Within MACE-MPA-0+D3(BJ) (machine-learned potential), Sc3AlGeO8 (Cm) is found to have a volume of the unit cell (Z = 2) of 294.0 Å³. Within hybrid DFT (HSE06), ScTeSe (Cm) is found to have a volume of the unit cell (Z = 4) of 334.7 Å³. In4SbSe3 (I4/mmm) was studied in DFT (r2SCAN), where its volume of the unit cell equals 413.0 Å³ and its number of atoms in the cell equals 16. Within DFT (PBE), GdAlO3 (C2/m) is found to have a volume of the unit cell (20 atoms) of 247.7 Å³ and a volume per atom of 12.39 Å³. Within DFT (PBEsol), 15R-ZnS is found to have a volume of the unit cell (hexagonal axes, Z = 15) of 576.5 Å³ and a volume per atom of 19.22 Å³. GaAl4P2As3 (I-4m2) was studied in DFT (PBEsol), where its volume of the unit cell equals 435.8 Å³ and its number of formula units Z equals 2. Li2CuTaO4 (C2/m) was studied in DFT (r2SCAN), where its volume of the unit cell (Z = 6) equals 498.7 Å³. Within DFT (PBEsol), Co2Pt2Ni3 (C2/m) is found to have a volume of the unit cell (Z = 2) of 169.2 Å³. Au was studied in MACE-MPA-0 (machine-learned potential), where its volume of the unit cell (4 atoms) equals 72.33 Å³. Eu3Pt2 (R-3) was studied in DFT (r2SCAN), where its volume of the unit cell (hexagonal axes) equals 1211 Å³ and its number of atoms in the cell equals 45. Within DFT (PBEsol), LaY2O4I (P4/mmm) is found to have a volume of the unit cell (8 atoms) of 148.0 Å³. Within hybrid DFT (HSE06), InS (Pnnm) is found to have a volume of the unit cell of 204.1 Å³ and a number of atoms in the cell of 8. TiMoSe4 (P-6m2) was studied in PBE+D3(BJ), where its volume of the unit cell (Z = 1) equals 121.8 Å³. Within SevenNet-l3i5 (machine-learned potential), TiCu2Al (Pm-3m) is found to have a volume of the unit cell of 221.6 Å³, a number of atoms in the cell of 16 and a volume per atom of 13.85 Å³. ZnGa2SnN4 (I-4) was studied in DFT (r2SCAN), where its volume of the unit cell equals 198.7 Å³ and its number of atoms in the cell equals 16. Ba3Ga2O6 (I4/mmm) was studied in SevenNet-0 (machine-learned potential), where its volume of the unit cell (Z = 2) equals 354.4 Å³.